Computed values

Calculations on RhIrSb (0 0 1) (space group Pnma) with r2SCAN yield a work function of 4.51 eV.